Cs2Tl3Br5 [C2/m]
functional: r2SCAN+rVV10
density of states effective mass for electrons: 1.7 m_0
effective conduction band density of states (300 K): 5.5e+19 cm^-3
energy difference between the first and second conduction bands: 0.34 eV
hole effective mass mh*: 2.3 m_0
mdh*: 3.7 m_0
effective valence band density of states (300 K): 1.8e+20 cm^-3

Sn0.5Y0.5MgCu4 [F-43m], statistically disordered mixed crystal
functional: DFT (r2SCAN)
average Y–Mg nearest-neighbor distance: 3.13 Å
average Y–Cu nearest-neighbor distance: 2.95 Å
average Sn–Mg nearest-neighbor distance: 3.02 Å
average Sn–Cu nearest-neighbor distance: 2.93 Å

Ca3ZnO(1 1 0) [I4/mcm]
functional: DFT (r2SCAN)
surface formation energy: 0.65 J/m²

Fe5Al3 [Cmmm], +0.75% [001] uniaxial strain
functional: PBEsol+DMFT
max. long-lived d moment (PM state): 2.075 μ_B
instantaneous d-shell moment (maximum over sites): 2.448 μ_B

Fe2RhAl3 [P4/mmm]
functional: r2SCAN + spin-orbit coupling
Rh orbital moment for magnetization along the a axis: -0.002 μ_B
mL(Rh) with spins along the c direction: 0.004 μ_B

CaLaMgNbO6 [Cm]
functional: DFT (r2SCAN)
remark: signs depend on the cell's orientation
r62: -9.08 pm/V
r42: -3.86 pm/V
r21: -3.13 pm/V
r33: 3.10 pm/V
r23: -2.86 pm/V
r51: -2.81 pm/V

LaMg7Ni5 [Imm2]
functional: DFT (r2SCAN)
cell volume per atom: 16.9 Å^3/atom

WTi4 [C2/m]
functional: DFT (r2SCAN)
theoretical density: 7.427 g/cc
mean nearest-neighbour distance: 2.658 Å
cell length a: 13.32 Å
b lattice parameter: 4.517 Å
lattice constant c: 2.842 Å
∠(a, c) of the conventional cell: 101.1 °